Calculated properties

When La2Cu3Ag (Fmmm) is calculated with r2SCAN, the unit cell volume (Z = 8) is 1046 Å³ and the volume per atom is 21.80 Å³.

We ran PBEsol on Lu2Sc3Ga2N7 (I4mm) and found that its unit cell volume (28 atoms) is 319.4 Å³.